## La₄CuO₇ [C2/m, no. 12]
r2SCAN results
√⟨u_a²⟩ of O at 298 K: 0.085 Å
rms vibrational amplitude of O in the b direction at 298 K: 0.087 Å
u_rms of O along c at 298 K: 0.096 Å

## PtSO₄ [P4₂/m, no. 84]
r2SCAN results
u_rms of Pt along c at 298 K: 0.070 Å
root-mean-square displacement of platinum perpendicular to the c axis at 298 K: 0.090 Å
u_rms of S along c at 298 K: 0.067 Å
root-mean-square displacement of sulfur perpendicular to the c axis at 298 K: 0.092 Å
u_rms of O along c at 298 K: 0.093 Å
root-mean-square displacement of oxygen perpendicular to the c axis at 298 K: 0.108 Å

## CaI2·2H2O [C2/m]
r²SCAN+rVV10 results
√⟨u_a²⟩ of Ca at 298 K: 0.174 Å
rms vibrational amplitude of Ca in the b direction at 298 K: 0.184 Å
u_rms of Ca along c at 298 K: 0.158 Å
√⟨u_a²⟩ of O at 298 K: 0.262 Å
rms vibrational amplitude of O in the b direction at 298 K: 0.185 Å
u_rms of O along c at 298 K: 0.264 Å

## SrMgNiF₆ [P3̄1c, no. 163]
r²SCAN+U results
u_rms of Sr along c at 298 K: 0.080 Å
root-mean-square displacement of strontium perpendicular to the c axis at 298 K: 0.099 Å
u_rms of Mg along c at 298 K: 0.102 Å
root-mean-square displacement of magnesium perpendicular to the c axis at 298 K: 0.087 Å
u_rms of Ni along c at 298 K: 0.098 Å
root-mean-square displacement of nickel perpendicular to the c axis at 298 K: 0.083 Å